DFT results

crystal, space group, functional, result
monoclinic C2H8Cl2CoN4S2, "Cc, #9", r2SCAN+rVV10, 46 component of the elastic stiffness tensor in Voigt notation -0.6 GPa
HfRh2Pd, P4/mmm, r2SCAN meta-GGA, 11 component of the elastic stiffness tensor in Voigt notation 328 GPa; 12 component of the elastic stiffness tensor in Voigt notation 165 GPa; 13 component of the elastic stiffness tensor in Voigt notation 178 GPa; 33 component of the elastic stiffness tensor in Voigt notation 322 GPa; 44 component of the elastic stiffness tensor in Voigt notation 141 GPa; 66 component of the elastic stiffness tensor in Voigt notation 137 GPa
Ba2SrBi2, Cmc21, r2SCAN+rVV10 and r2SCAN, 44 component of the elastic stiffness tensor in Voigt notation 10.9 GPa; 55 component of the elastic stiffness tensor in Voigt notation 17.7 GPa; 66 component of the elastic stiffness tensor in Voigt notation 19.2 GPa
orthorhombic Y3MoC3, "Cmcm, #63", r2SCAN meta-GGA, 44 component of the elastic stiffness tensor in Voigt notation 67.4 GPa; 55 component of the elastic stiffness tensor in Voigt notation 57.3 GPa; 66 component of the elastic stiffness tensor in Voigt notation 74.5 GPa
rhombohedral Ba2Pt6GeB, "R-3m, #166", r2SCAN meta-GGA, 11 component of the elastic stiffness tensor in Voigt notation 148 GPa; 12 component of the elastic stiffness tensor in Voigt notation 96.7 GPa; 13 component of the elastic stiffness tensor in Voigt notation 124 GPa; 33 component of the elastic stiffness tensor in Voigt notation 179 GPa; 44 component of the elastic stiffness tensor in Voigt notation 41.9 GPa; 14 component of the elastic stiffness tensor in Voigt notation -8.7 GPa
cubic LaPd7, "Fm-3m, #225", r2SCAN meta-GGA, 11 component of the elastic stiffness tensor in Voigt notation 170 GPa; 12 component of the elastic stiffness tensor in Voigt notation 133 GPa; 44 component of the elastic stiffness tensor in Voigt notation 63.8 GPa
tetragonal Ni6AlGe, "P4/mmm, #123", r2SCAN meta-GGA, 11 component of the elastic stiffness tensor in Voigt notation 368 GPa; 12 component of the elastic stiffness tensor in Voigt notation 99.1 GPa; 13 component of the elastic stiffness tensor in Voigt notation 162 GPa; 33 component of the elastic stiffness tensor in Voigt notation 306 GPa; 44 component of the elastic stiffness tensor in Voigt notation 133 GPa; 66 component of the elastic stiffness tensor in Voigt notation 71.0 GPa
monoclinic Ni4Rh3Ir, "C2/m, #12", r2SCAN meta-GGA, 11 component of the elastic stiffness tensor in Voigt notation 369 GPa; 12 component of the elastic stiffness tensor in Voigt notation 182 GPa; 13 component of the elastic stiffness tensor in Voigt notation 133 GPa; 22 component of the elastic stiffness tensor in Voigt notation 350 GPa; 23 component of the elastic stiffness tensor in Voigt notation 187 GPa; 33 component of the elastic stiffness tensor in Voigt notation 388 GPa
Ba2UO2(PO4)2, P-1, r2SCAN meta-GGA, 45 component of the elastic stiffness tensor in Voigt notation -6.9 GPa; 46 component of the elastic stiffness tensor in Voigt notation 0.7 GPa; 56 component of the elastic stiffness tensor in Voigt notation 7.5 GPa
Y2ZnGe, P21/m, r2SCAN meta-GGA, 44 component of the elastic stiffness tensor in Voigt notation 70.3 GPa; 55 component of the elastic stiffness tensor in Voigt notation 38.2 GPa; 66 component of the elastic stiffness tensor in Voigt notation 53.9 GPa; 15 component of the elastic stiffness tensor in Voigt notation -2.7 GPa; 25 component of the elastic stiffness tensor in Voigt notation 5.1 GPa; 35 component of the elastic stiffness tensor in Voigt notation -10.0 GPa
orthorhombic Y5Mn2Te2, "Cmcm, #63", r2SCAN+rVV10, 44 component of the elastic stiffness tensor in Voigt notation 44.5 GPa; 55 component of the elastic stiffness tensor in Voigt notation 38.6 GPa; 66 component of the elastic stiffness tensor in Voigt notation 35.1 GPa
monoclinic HfNbFeSi2, "C2/m, #12", r2SCAN meta-GGA, 44 component of the elastic stiffness tensor in Voigt notation 114 GPa; 55 component of the elastic stiffness tensor in Voigt notation 118 GPa; 66 component of the elastic stiffness tensor in Voigt notation 124 GPa; 15 component of the elastic stiffness tensor in Voigt notation 3.1 GPa; 25 component of the elastic stiffness tensor in Voigt notation 3.4 GPa; 35 component of the elastic stiffness tensor in Voigt notation 12.3 GPa
tetragonal Ca2Pd7GaP3, "I-4m2, #119", r2SCAN meta-GGA, 11 component of the elastic stiffness tensor in Voigt notation 182 GPa; 12 component of the elastic stiffness tensor in Voigt notation 77.9 GPa; 13 component of the elastic stiffness tensor in Voigt notation 118 GPa; 33 component of the elastic stiffness tensor in Voigt notation 179 GPa; 44 component of the elastic stiffness tensor in Voigt notation 43.0 GPa; 66 component of the elastic stiffness tensor in Voigt notation 23.4 GPa
Ni3CrSe2S2, Cmm2, r2SCAN meta-GGA, 44 component of the elastic stiffness tensor in Voigt notation 13.2 GPa; 55 component of the elastic stiffness tensor in Voigt notation 14.3 GPa; 66 component of the elastic stiffness tensor in Voigt notation 36.6 GPa
cubic NbV2W, "Fm-3m, #225", r2SCAN meta-GGA, 11 component of the elastic stiffness tensor in Voigt notation 318 GPa; 12 component of the elastic stiffness tensor in Voigt notation 168 GPa; 44 component of the elastic stiffness tensor in Voigt notation 16.7 GPa
triclinic C18H32MnN2O8P2, "P-1, #2", r2SCAN+rVV10, 45 component of the elastic stiffness tensor in Voigt notation -3.0 GPa; 46 component of the elastic stiffness tensor in Voigt notation 2.6 GPa; 56 component of the elastic stiffness tensor in Voigt notation 1.7 GPa
monoclinic Ba3Mg2As4, "C2/m, #12", r2SCAN+rVV10, 11 component of the elastic stiffness tensor in Voigt notation 93.9 GPa; 12 component of the elastic stiffness tensor in Voigt notation 23.0 GPa; 13 component of the elastic stiffness tensor in Voigt notation 19.1 GPa; 22 component of the elastic stiffness tensor in Voigt notation 82.0 GPa; 23 component of the elastic stiffness tensor in Voigt notation 32.9 GPa; 33 component of the elastic stiffness tensor in Voigt notation 75.0 GPa
triclinic C16H22Ce2O14P4, "P-1, #2", r2SCAN+rVV10, 45 component of the elastic stiffness tensor in Voigt notation -2.9 GPa; 46 component of the elastic stiffness tensor in Voigt notation -1.1 GPa; 56 component of the elastic stiffness tensor in Voigt notation -1.6 GPa
monoclinic Sr6AgN, "C2/m, #12", r2SCAN+rVV10, 46 component of the elastic stiffness tensor in Voigt notation -2.0 GPa
KZn(CO3)F, P-6c2, r2SCAN meta-GGA, 11 component of the elastic stiffness tensor in Voigt notation 103 GPa; 12 component of the elastic stiffness tensor in Voigt notation 44.7 GPa; 13 component of the elastic stiffness tensor in Voigt notation 41.6 GPa; 33 component of the elastic stiffness tensor in Voigt notation 96.8 GPa; 44 component of the elastic stiffness tensor in Voigt notation 16.0 GPa
orthorhombic La3NiRh2InSn2, "Amm2, #38", r2SCAN meta-GGA, 11 component of the elastic stiffness tensor in Voigt notation 149 GPa; 12 component of the elastic stiffness tensor in Voigt notation 71.3 GPa; 13 component of the elastic stiffness tensor in Voigt notation 71.1 GPa; 22 component of the elastic stiffness tensor in Voigt notation 127 GPa; 23 component of the elastic stiffness tensor in Voigt notation 69.5 GPa; 33 component of the elastic stiffness tensor in Voigt notation 128 GPa
trigonal YAgAu2Al2, "P-3m1, #164", r2SCAN meta-GGA, 11 component of the elastic stiffness tensor in Voigt notation 198 GPa; 12 component of the elastic stiffness tensor in Voigt notation 87.3 GPa; 13 component of the elastic stiffness tensor in Voigt notation 75.6 GPa; 33 component of the elastic stiffness tensor in Voigt notation 103 GPa; 44 component of the elastic stiffness tensor in Voigt notation 43.2 GPa; 14 component of the elastic stiffness tensor in Voigt notation -2.1 GPa
monoclinic C14H13PS, "P21, #4", r2SCAN+rVV10, 46 component of the elastic stiffness tensor in Voigt notation 0.7 GPa
Sr2GaSnAs, P21/m, r2SCAN+rVV10, 11 component of the elastic stiffness tensor in Voigt notation 57.9 GPa; 12 component of the elastic stiffness tensor in Voigt notation 17.4 GPa; 13 component of the elastic stiffness tensor in Voigt notation 22.3 GPa; 22 component of the elastic stiffness tensor in Voigt notation 94.3 GPa; 23 component of the elastic stiffness tensor in Voigt notation 19.1 GPa; 33 component of the elastic stiffness tensor in Voigt notation 55.9 GPa
monoclinic Y4Bi2AsP, "P2/m, #10", r2SCAN+rVV10, 11 component of the elastic stiffness tensor in Voigt notation 127 GPa; 12 component of the elastic stiffness tensor in Voigt notation 37.1 GPa; 13 component of the elastic stiffness tensor in Voigt notation 52.1 GPa; 22 component of the elastic stiffness tensor in Voigt notation 127 GPa; 23 component of the elastic stiffness tensor in Voigt notation 52.3 GPa; 33 component of the elastic stiffness tensor in Voigt notation 120 GPa
triclinic C9H6DyN3O7, "P-1, #2", r2SCAN+rVV10, 11 component of the elastic stiffness tensor in Voigt notation 48.9 GPa; 12 component of the elastic stiffness tensor in Voigt notation 31.9 GPa; 13 component of the elastic stiffness tensor in Voigt notation 21.4 GPa; 22 component of the elastic stiffness tensor in Voigt notation 72.4 GPa; 23 component of the elastic stiffness tensor in Voigt notation 25.1 GPa; 33 component of the elastic stiffness tensor in Voigt notation 75.1 GPa
orthorhombic cobalt(II) tellurite, "Pnma, #62", r2SCAN+U, 11 component of the elastic stiffness tensor in Voigt notation 187 GPa; 12 component of the elastic stiffness tensor in Voigt notation 63.2 GPa; 13 component of the elastic stiffness tensor in Voigt notation 66.7 GPa; 22 component of the elastic stiffness tensor in Voigt notation 149 GPa; 23 component of the elastic stiffness tensor in Voigt notation 75.7 GPa; 33 component of the elastic stiffness tensor in Voigt notation 156 GPa
orthorhombic Mg8ZnAl2, "Immm, #71", r2SCAN meta-GGA, 11 component of the elastic stiffness tensor in Voigt notation 92.5 GPa; 12 component of the elastic stiffness tensor in Voigt notation 31.7 GPa; 13 component of the elastic stiffness tensor in Voigt notation 15.5 GPa; 22 component of the elastic stiffness tensor in Voigt notation 68.1 GPa; 23 component of the elastic stiffness tensor in Voigt notation 45.8 GPa; 33 component of the elastic stiffness tensor in Voigt notation 76.6 GPa
CrThSe3, Pnma, r2SCAN meta-GGA, 11 component of the elastic stiffness tensor in Voigt notation 106 GPa; 12 component of the elastic stiffness tensor in Voigt notation 64.7 GPa; 13 component of the elastic stiffness tensor in Voigt notation 48.5 GPa; 22 component of the elastic stiffness tensor in Voigt notation 125 GPa; 23 component of the elastic stiffness tensor in Voigt notation 46.8 GPa; 33 component of the elastic stiffness tensor in Voigt notation 86.3 GPa
6-manganese tetraphosphide, -, r2SCAN meta-GGA, 44 component of the elastic stiffness tensor in Voigt notation 98.8 GPa; 55 component of the elastic stiffness tensor in Voigt notation 113 GPa; 66 component of the elastic stiffness tensor in Voigt notation 171 GPa; 14 component of the elastic stiffness tensor in Voigt notation -2.4 GPa; 15 component of the elastic stiffness tensor in Voigt notation -18.9 GPa; 16 component of the elastic stiffness tensor in Voigt notation 3.1 GPa
monoclinic HfTi2Ni4As4, "Pm, #6", r2SCAN meta-GGA, 44 component of the elastic stiffness tensor in Voigt notation 84.4 GPa; 55 component of the elastic stiffness tensor in Voigt notation 71.0 GPa; 66 component of the elastic stiffness tensor in Voigt notation 76.8 GPa; 15 component of the elastic stiffness tensor in Voigt notation 4.4 GPa; 25 component of the elastic stiffness tensor in Voigt notation 2.8 GPa; 35 component of the elastic stiffness tensor in Voigt notation 8.1 GPa
monoclinic Y6InAs2Se3, "C2/m, #12", r2SCAN+rVV10, 11 component of the elastic stiffness tensor in Voigt notation 164 GPa; 12 component of the elastic stiffness tensor in Voigt notation 24.9 GPa; 13 component of the elastic stiffness tensor in Voigt notation 28.5 GPa; 22 component of the elastic stiffness tensor in Voigt notation 134 GPa; 23 component of the elastic stiffness tensor in Voigt notation 70.3 GPa; 33 component of the elastic stiffness tensor in Voigt notation 131 GPa